Compound, Space group, Method, Net moment [μB per atom]
monoclinic BaCr2O6V, #12, r2SCAN+U, 0.00